First-principles data

When K2SnNbO6 [Fm-3m] is calculated with MS0, the V/N is 13.3 Å3/atom. We ran r²SCAN+rVV10 on F-43m CuCl(110) on F-43m InP(110) and found that its ideal work of separation (W_sep) is 0.686 J/m², its minimum distance across the interface d_min is 2.22 Å and its interface dipole barrier is 0.449 eV.